formula	symmetry	functional	result
Mo2WSTe3Se2	Cm	rev-vdW-DF2	unit cell volume (Z = 2) 414.4 Å³
NbS (niobium monosulfide)	Fm-3m	GFN1-xTB (tight binding)	unit cell volume (Z = 4) 141.4 Å³; volume per atom 17.67 Å³
Tm4Na5Si4O16F	I-4	r²SCAN+rVV10	unit cell volume 688.8 Å³; number of atoms in the cell 60; volume per atom 11.48 Å³
Au2Cs2SeS5	C2	r²SCAN	unit cell volume (20 atoms) 610.8 Å³
SiGe	P63/mmc	DFT-LDA	unit cell volume 168.5 Å³; number of formula units Z 4
MnRb2Cl4Br2	I4/mmm	GGA-PBEsol	unit cell volume (18 atoms) 495.9 Å³; volume per atom 27.55 Å³
spinel CdIn2Se4	Fd-3m	r²SCAN+rVV10	unit cell volume 1476 Å³; number of formula units Z 8
HfTi3Pd2	P4mm	PET-OMat-S (machine-learned potential)	unit cell volume (6 atoms) 102.1 Å³